First-principles data

[r2SCAN with HSE06 band edges] gamma-Ge3N4, Ge-site Sb (SbGe), Wyckoff 16d, x = 0.5, y = 0.5, z = 0.5: (0/+) thermodynamic transition level above the valence band edge = 3.41 eV, (0/+) thermodynamic transition level below the conduction band edge = 0.03 eV